Formula & Space group & Theory & Electronic permittivity & Refractive index & Birefringence & Reflectance below the gap & Electronic polarisability [Å³ per formula unit] \\
\hline
KTmS2 & R-3m, no. 166 & DFT-HSE06 & 4.31 & 2.08 & 0.220 & 0.122 & 12.5 \\